Calculated properties

## rhombohedral Pt1 Si1 (R-3m, rhombohedral)
r²SCAN results
volume of the unit cell (hexagonal axes, Z = 6): 193.9 Å³

## orthorhombic P1 Re1 Ru1 (Pnma, orthorhombic)
r²SCAN results
cell volume V (12 atoms): 158.5 Å³

## monoclinic La1 O6 Sr1 Ta1 V1 (Pc, monoclinic)
r2SCAN+U results
unit cell volume (Z = 2): 257.6 Å³

## trigonal Ge1 Li18 Si7 (P3m1, trigonal)
GGA-PBE results
conventional cell volume: 394.2 Å³
number of formula units Z: 1

## L10 NiCu (P4/mmm, tetragonal)
GGA-PBEsol results
cell volume: 21.70 Å³
number of atoms in the cell: 2

## tetragonal C1 Ga2 Hf6 (P4/mmm, tetragonal)
r2SCAN-L results
unit cell volume: 167.5 Å³
number of atoms in the cell: 9

## rhombohedral Mg4 S1 Te3 (R3m, rhombohedral)
HSE results
cell volume (hexagonal axes): 738.0 Å³
number of formula units Z: 3

## monoclinic Si1 Te3 (P21/c, monoclinic)
r2SCAN+rVV10 results
unit cell volume: 548.5 Å³
number of formula units Z: 4

## tetragonal N2 Sr1 (I4/mmm, tetragonal)
DFT-LDA results
unit cell volume (6 atoms): 85.96 Å³

## Cu2InSn (Cmmm)
GGA-PBEsol results
unit cell volume (8 atoms): 138.4 Å³

## C14H12N2O6 (P21/c)
r2SCAN+rVV10 results
conventional cell volume (Z = 2): 634.4 Å³

## tetragonal Ca1 Pd2 Si2 (I4/mmm, tetragonal)
r2SCANh results
cell volume V: 173.2 Å³
number of atoms in the cell: 10

## orthorhombic N1 Na1 O2 (Imm2, orthorhombic)
PET-MAD-S 1.6 (machine-learned potential) results
unit cell volume (Z = 2): 104.0 Å³
volume per atom: 12.99 Å³

## monoclinic Ca1 Te4 Y2 (P2/m, monoclinic)
r2SCAN+rVV10 results
unit cell volume (7 atoms): 239.3 Å³

## Ni3Si (Pm-3m)
r²SCAN results
unit-cell volume: 41.60 Å³
number of atoms in the cell: 4

## monoclinic Ni1 O8 P2 Te1 (P21/m, monoclinic)
r2SCAN+U results
conventional cell volume: 290.6 Å³
number of atoms in the cell: 24

## trigonal Hg2 S1 Te1 (P3m1, trigonal)
vdW-DF results
unit cell volume: 134.2 Å³
number of formula units Z: 1

## BaMn2O3 (Cmmm)
CHGNet 0.3.0 (machine-learned potential) results
remark: doubtful: it relaxed to a cell whose proportions differ from the given one's by over 8%
unit cell volume (Z = 2): 203.7 Å³

## monoclinic Cu1 Hg1 Sc1 Te3 (Cm, monoclinic)
GGA-PBEsol results
volume of the conventional unit cell: 371.1 Å³
number of formula units Z: 2

## ScBiSbInO6 (R3)
SevenNet-0 (machine-learned potential) results
unit cell volume (hexagonal axes, Z = 3): 450.2 Å³

## monoclinic Hf1 Mo1 O5 (Cm, monoclinic)
GGA-PBEsol results
cell volume: 196.5 Å³
number of formula units Z: 2

## monoclinic Al1 Li1 O8 W2 (P2, monoclinic)
PET-OMat-S (machine-learned potential) results
conventional cell volume: 128.3 Å³
number of formula units Z: 1

## tetragonal Hf1 Ru3 Ti2 (P4/mmm, tetragonal)
GGA-PBEsol results
unit cell volume (6 atoms): 89.61 Å³
volume per atom: 14.94 Å³

## tetragonal Sb2 U1 (P4/nmm, tetragonal)
GGA-PBEsol results
unit-cell volume: 154.0 Å³
number of formula units Z: 2
volume per atom: 25.66 Å³